{"formula": "Ta-Nb-Pb compound Ta3Nb3Pb2", "sg": "P4mm, no. 99", "xc": "r2SCAN meta-GGA", "ρ_calc [g cm⁻³]": 12.13, "energy above the convex hull of competing phases [meV per atom]": 115, "atomization energy per atom [eV per atom]": 5.99, "DOS at EF [per eV per atom]": 0.88}
{"formula": "Pb2ZnS3 (lead zinc sulfide)", "sg": "Immm, no. 71", "xc": "PET-OMat-S (machine-learned potential)", "E_form [eV per atom]": -0.47}
{"formula": "NbFe4Si2 (niobium iron silicide)", "sg": "P4_2/mnm, no. 136", "xc": "r2SCAN meta-GGA", "unscreened Drude plasma frequency ħω_p [eV]": 3.03, "minimum principal-axis bare plasma energy ħω_p,min [eV]": 2.83, "ħω of the lowest plasmon [eV]": 19.28, "solar absorptance of an opaque sample [%]": 42, "visible light transmittance of a 10 nm film [%]": 19, "hyperbolic bandwidth [eV]": 0.00}
{"formula": "Cu3O12Te2Zn3", "sg": "I2_13, no. 199", "xc": "r2SCAN+U", "Vzz(Cu) [×10²¹ V/m²]": -17.9, "ηQ(Cu)": 0.06, "Cu NQCC (absolute value) [MHz]": 95.3, "highest ν_NQR(Cu) [MHz]": 47.7, "Vzz(Zn) [×10²¹ V/m²]": 9.54, "ηQ(Zn)": 0.09}
{"formula": "R32 Ni3S2(10-11) on Fd-3m ZrW2(111)", "xc": "r2SCAN+rVV10", "ideal work of separation [J/m2]": 3.78, "shortest distance across the interface [Å]": 2.37, "V_CPD [eV]": -0.26}
{"formula": "Fr2NaLaCl6 (francium sodium lanthanum chloride)", "sg": "Fm-3m, no. 225", "xc": "r2SCAN with spin–orbit coupling", "hole-band spin splitting [meV]": 0.00, "linear spin-splitting coefficient for holes [eV Å]": 0.00, "CB spin splitting [meV]": 0.00, "CB spin-splitting coefficient α [eV Å]": 0.00}
{"formula": "HgCd3Te4 (mercury cadmium telluride)", "sg": "I-42m, no. 121", "observed": "Cd0.75Hg0.25Te (alloy, F-43m): optical gap 1.15 eV (film, electrodeposited as x = 0.72, annealed at 300 C with Hg loss, optical absorption)", "xc": "HSE06 hybrid DFT", "computed direct gap Eg^dir [eV]": 1.15, "computed energy gap including spin-orbit interaction [eV]": 0.85, "computed spin-orbit-corrected direct band-gap energy [eV]": 0.85}
{"formula": "Cd3SSe2", "sg": "Cc, no. 9", "case": "sulfur-site nitrogen (NS)", "xc": "r2SCAN+rVV10 with HSE06 band edges", "acceptor ionization energy (0/-) [eV]": 0.20, "(0/-) defect level below the bottom of the conduction band [eV]": 1.49}
{"formula": "CdCu2S2SiTe2", "sg": "C2, no. 5", "case": "-2% uniaxial strain along [001]", "xc": "PET-OMat-S (machine-learned potential)", "lowest zone-centre optic mode frequency (negative when imaginary) [cm^-1]": 48.38}
{"formula": "Na6CrCl8 (sodium chromium chloride)", "sg": "I4/mmm, no. 139", "xc": "r2SCAN+U", "effective hole mass parallel to the ab plane [m₀]": 13, "hole effective mass along c [m₀]": 6.0}
{"formula": "RbCuMnSe2 (rubidium copper manganese selenide)", "sg": "I-4m2, no. 119", "xc": "r2SCAN meta-GGA", "m*_DOS (electrons) [m₀]": 0.30, "effective density of states at the conduction band edge at 300 K [per cm³]": 4.1e+18, "separation between the lowest conduction band and the next one of the same spin [eV]": 0.22, "effective mass (holes) [m₀]": 1.2, "density of states effective mass of holes [m₀]": 2.8, "NV (300 K) [per cm³]": 1.2e+20}
{"formula": "Y2Au3Al4Ge (yttrium gold aluminum germanide)", "sg": "P-4m2, no. 115", "xc": "r2SCAN meta-GGA", "ε′(633 nm)": 1.0, "imaginary part of the dielectric function at 633 nm": 17}
{"formula": "Mg-Sc-Sn compound Mg2ScSn", "sg": "P4/mmm, no. 123", "case": "at 4 GPa", "xc": "r2SCAN meta-GGA", "volumetric strain [%]": -5.688}
{"formula": "Cu2InAlSe4 (copper indium aluminum selenide)", "sg": "I-4, no. 82", "xc": "r2SCAN meta-GGA", "Fröhlich coupling constant α for electrons": 0.185, "polaron binding energy E_pol (electron) [meV]": 5.3, "electron polaron effective mass [m₀]": 0.11, "Frohlich coupling strength for holes": 0.563, "stabilisation energy of the hole polaron [meV]": 16, "effective LO phonon energy ħω_LO [meV]": 29}
{"formula": "AsBiOSr4", "sg": "I4mm, no. 107", "xc": "r2SCAN's bands fitted to HSE06's (with spin-orbit coupling)", "band-gap energy of the bands employed, from HSE06 with spin-orbit coupling (SOC) [eV]": 1.22}
{"formula": "YScB2O6", "sg": "P-1", "xc": "r2SCAN meta-GGA", "Young modulus [GPa]": 250}
{"formula": "Sc2TiInN (scandium titanium indium nitride)", "sg": "P4/mmm, no. 123", "xc": "r2SCAN meta-GGA", "maximum ρλ over the transport axes [×10⁻¹⁶ Ω m²]": 26.4}
{"formula": "YAuO2", "sg": "R-3m", "xc": "r2SCANh", "static dielectric constant ε0": 10.6}
{"formula": "BiSc3S6 (bismuth scandium sulfide)", "sg": "P2_1/m, no. 11", "xc": "r2SCAN with spin–orbit coupling", "ratio of electrical conductivity to relaxation time at 900 K without doping [×10¹⁸ per Ω m s]": 0.00040}
{"formula": "5H-AlCaSi", "xc": "r2SCAN meta-GGA", "frequency of the highest phonon mode [cm^-1]": 458, "DOS-weighted average phonon frequency ωav [cm^-1]": 222, "first-moment Debye temperature [K]": 425, "width of the widest forbidden frequency range between phonon bands [cm^-1]": 11, "vibrational energy at 0 K [meV per atom]": 41.2, "constant-volume specific heat capacity at 298 K [J g⁻¹ K⁻¹]": 0.703}
{"formula": "AgNiF4 (silver nickel fluoride)", "sg": "Cmmm, no. 65", "xc": "r2SCAN+U", "solar absorptance of an opaque sample [%]": 86, "visible light transmittance of a 10 nm film [%]": 82, "hyperbolic bandwidth [eV]": 0.10, "avg. Im ε_inter for λ from 800 to 2500 nm": 2.4}
{"formula": "Mg3Al14O24 (magnesium aluminum oxide)", "sg": "Cm, no. 8", "case": "magnesium-on-aluminum antisite defect (MgAl), site 4b at 0.0 0.25 0.38", "xc": "r2SCAN with HSE06 band edges", "remark": "further charges may be stable", "number of unpaired electrons in the 0 charge state": 1, "number of unpaired electrons in the -1 charge state": 0.00}
{"formula": "TlScSe2 (thallium scandium selenide)", "sg": "P6_3/mmc, no. 194", "xc": "r2SCAN+rVV10", "E_form [eV per atom]": -1.46}
{"formula": "Cs2S3", "sg": "Cmc21", "case": "(001) surface", "xc": "r2SCAN+rVV10", "remark": "may be polar", "E_surf [J/m2]": 0.39}